Calculated properties

When Nb2MoO8 (Cmm2) is calculated with N12-SX, the calculated smallest direct gap is 3.238 eV.

When Li₄PTe (P1̄) is calculated with r²SCAN, the volume is 19.9 Å³ per atom.

We ran r²SCAN on ScNi₃Si₂ (C2/m) and found that its plasma frequency is 2.81 eV, its rms Fermi velocity is 2.85 ×10⁵ m/s, its resistivity times mean free path is 19.3 ×10⁻¹⁶ Ω m², its lowest plasma frequency is 2.36 eV, its highest plasma frequency is 3.17 eV and its resistivity times mean free path along best axis is 14.9 ×10⁻¹⁶ Ω m².

When SrNiRhGe₂ (I4̄m2) is calculated with r²SCAN, the quadrupole coupling size (Ge) is 35.3 MHz and the highest NQR line (Ge) is 5.74 MHz.

When CsZr₉Se₁₂ (P6̄2m) is calculated with r²SCAN, the density is 5.53 g/cm³, the energy above competing phases is 80 meV/atom, the cohesive energy is 5.26 eV/atom and the states at Fermi level is 0.79 per eV per atom.

We ran r2SCAN+rVV10 shifted to the HSE06 gap on AgCd₂InS₄ (Cm) and found that its calculated onset above band gap is 0.12 eV, its onset of direct absorption at 10 per μm is 3.72 eV, its direct absorption at 589 nm is 4.9 per μm and its efficiency of an ideal solar cell 0.5 μm thick by direct absorption is 29.1 %.

We ran r²SCAN on MgZrMoO₆ (P4₂nm) and found that its electron density of states mass is 4.7 m_e, its effective density of conduction states at 300 K is 2.6e+20 per cm³, its distance to the next conduction band is 0.14 eV, its hole mass is 2.1 m_e, its hole density of states mass is 2.1 m_e and its effective density of valence states at 300 K is 7.7e+19 per cm³.

When Be₄B (P4/nmm) is calculated with r2SCAN0, the isotropic shear modulus is 161 GPa, the isotropic Young's modulus is 351 GPa, the isotropic Poisson's ratio is 0.0887, the elastic constant C11 is 397 GPa, the elastic constant C12 is -14.3 GPa and the elastic constant C13 is 51.1 GPa. Experiment gives Be4B (P4/nmm) a shear modulus of 135 GPa (ceramic, contains BeO and BeB2 impurities, some porosity) and a Poisson's ratio of 0.094 (ceramic, 1.5% voids).

We ran r²SCAN on Na₂CuO₂ (Immm) and found that its electron density of states mass is 1.3 m_e, its effective density of conduction states at 300 K is 3.8e+19 per cm³, its distance to the next conduction band of its spin is 0.14 eV, its hole mass is 9.2 m_e, its hole density of states mass is 11 m_e and its effective density of valence states at 300 K is 9.6e+20 per cm³.

When CsCl-type NH₄Cl (P4̄3m) is calculated with B3LYP, the bulk modulus is 21 GPa. In experiments on NH4Cl (solid, Pm-3m), the bulk modulus is 18.5 GPa (single crystal, 290 K, single-crystal elastic constants).

When YPuCl₆ (C2) is calculated with r2SCAN+rVV10 shifted to the HSE06 gap, the refractive index at 589 nm (nearly perpendicular to the ab plane) is 1.68, the refractive index at 589 nm (at 8° from a) is 1.72 and the refractive index at 589 nm (along b) is 1.73.

We ran r²SCAN on PbB₂ZrO₆ (R3̄) and found that its elastic Debye temperature is 421.3 K.